Pb2MgReO6 [Fm-3m]
functional: r2SCAN
bare intraband plasma frequency ħω_p: 2.34 eV
lowest plasmon frequency: 0.92 eV
above-plasmon transparency window width: 1.95 eV
solar absorptivity of the opaque material: 76 %
visible light transmission (VLT) through a 10 nm film: 87 %
average imaginary part of the interband relative permittivity (800–2500 nm): 0.03

La3Pd2In3 [C2/m]
functional: r2SCAN
bare intraband plasma frequency ħω_p: 2.36 eV
minimum unscreened plasma energy over polarizations: 2.04 eV
lowest plasmon frequency: 11.56 eV
negative of the ratio of the real to the imaginary part of the permittivity at 633 nm: 0.28
solar absorptivity of the opaque material: 42 %
visible light transmission (VLT) through a 10 nm film: 29 %

B1 Ba2 Pd6 Sn1 [R-3m]
functional: r2SCAN
bare intraband plasma frequency ħω_p: 2.85 eV
minimum unscreened plasma energy over polarizations: 2.76 eV
lowest plasmon frequency: 10.96 eV
solar absorptivity of the opaque material: 46 %
visible light transmission (VLT) through a 10 nm film: 30 %
width of the energy range where the principal components of Re ε differ in sign: 0.00 eV

As3 S2 Te1 Y6 [C2/m]
functional: r2SCAN
bare intraband plasma frequency ħω_p: 4.14 eV
minimum unscreened plasma energy over polarizations: 3.64 eV
lowest plasmon frequency: 1.67 eV
above-plasmon transparency window width: 0.31 eV
solar absorptivity of the opaque material: 53 %
visible light transmission (VLT) through a 10 nm film: 72 %

Ag1 Cu1 Sn1 [F-43m]
functional: r2SCAN
bare intraband plasma frequency ħω_p: 8.36 eV
lowest plasmon frequency: 11.06 eV
negative of the ratio of the real to the imaginary part of the permittivity at 633 nm: 3.5
solar absorptivity of the opaque material: 21 %
visible light transmission (VLT) through a 10 nm film: 50 %
average imaginary part of the interband relative permittivity (800–2500 nm): 24

Hf6 In2 Zn1 [P-62m]
functional: r2SCAN
bare intraband plasma frequency ħω_p: 3.86 eV
minimum unscreened plasma energy over polarizations: 1.70 eV
lowest plasmon frequency: 15.53 eV
negative of the ratio of the real to the imaginary part of the permittivity at 633 nm: 0.10
solar absorptivity of the opaque material: 45 %
visible light transmission (VLT) through a 10 nm film: 25 %

La3AsNS [P21/m]
functional: r2SCAN+rVV10
bare intraband plasma frequency ħω_p: 2.18 eV
minimum unscreened plasma energy over polarizations: 1.79 eV
lowest plasmon frequency: 12.24 eV
solar absorptivity of the opaque material: 73 %
visible light transmission (VLT) through a 10 nm film: 59 %
width of the energy range where the principal components of Re ε differ in sign: 0.00 eV

B2 LuAu
functional: r2SCAN
bare intraband plasma frequency ħω_p: 6.23 eV
lowest plasmon frequency: 11.63 eV
negative of the ratio of the real to the imaginary part of the permittivity at 633 nm: 1.3
solar absorptivity of the opaque material: 33 %
visible light transmission (VLT) through a 10 nm film: 59 %
average imaginary part of the interband relative permittivity (800–2500 nm): 28

Cu2 Pt2 Ta1 [C2/m]
functional: r2SCAN
bare intraband plasma frequency ħω_p: 4.03 eV
minimum unscreened plasma energy over polarizations: 2.46 eV
lowest plasmon frequency: 15.26 eV
solar absorptivity of the opaque material: 45 %
visible light transmission (VLT) through a 10 nm film: 17 %
width of the energy range where the principal components of Re ε differ in sign: 0.00 eV

Au3Bi [R-3m]
functional: r2SCAN
bare intraband plasma frequency ħω_p: 3.64 eV
minimum unscreened plasma energy over polarizations: 3.48 eV
lowest plasmon frequency: 10.75 eV
negative of the ratio of the real to the imaginary part of the permittivity at 633 nm: 0.13
solar absorptivity of the opaque material: 39 %
visible light transmission (VLT) through a 10 nm film: 18 %

Mo2GeC [P63/mmc]
functional: r2SCAN
bare intraband plasma frequency ħω_p: 5.37 eV
minimum unscreened plasma energy over polarizations: 4.99 eV
lowest plasmon frequency: 22.68 eV
negative of the ratio of the real to the imaginary part of the permittivity at 633 nm: 0.44
solar absorptivity of the opaque material: 38 %
visible light transmission (VLT) through a 10 nm film: 23 %

Ag4 Al4 La3 [Immm]
functional: r2SCAN
bare intraband plasma frequency ħω_p: 3.67 eV
minimum unscreened plasma energy over polarizations: 2.86 eV
lowest plasmon frequency: 11.80 eV
negative of the ratio of the real to the imaginary part of the permittivity at 633 nm: 0.23
solar absorptivity of the opaque material: 40 %
visible light transmission (VLT) through a 10 nm film: 37 %

o-ZrRuP
functional: r2SCAN
bare intraband plasma frequency ħω_p: 2.93 eV
minimum unscreened plasma energy over polarizations: 2.67 eV
lowest plasmon frequency: 21.28 eV
solar absorptivity of the opaque material: 48 %
visible light transmission (VLT) through a 10 nm film: 21 %
width of the energy range where the principal components of Re ε differ in sign: 0.00 eV

B1 Ir2 Mg2 Sr1 [P4/mmm]
functional: r2SCAN
bare intraband plasma frequency ħω_p: 3.77 eV
minimum unscreened plasma energy over polarizations: 3.66 eV
lowest plasmon frequency: 13.03 eV
solar absorptivity of the opaque material: 55 %
visible light transmission (VLT) through a 10 nm film: 45 %
width of the energy range where the principal components of Re ε differ in sign: 0.00 eV

La8 P1 Sb3 Te4 [R-3m]
functional: r2SCAN+rVV10
bare intraband plasma frequency ħω_p: 3.21 eV
minimum unscreened plasma energy over polarizations: 3.07 eV
lowest plasmon frequency: 1.27 eV
above-plasmon transparency window width: 0.00 eV
solar absorptivity of the opaque material: 63 %
visible light transmission (VLT) through a 10 nm film: 53 %

Hf3S [Cmcm]
functional: r2SCAN
bare intraband plasma frequency ħω_p: 3.14 eV
minimum unscreened plasma energy over polarizations: 2.64 eV
lowest plasmon frequency: 20.13 eV
solar absorptivity of the opaque material: 44 %
visible light transmission (VLT) through a 10 nm film: 19 %
width of the energy range where the principal components of Re ε differ in sign: 0.00 eV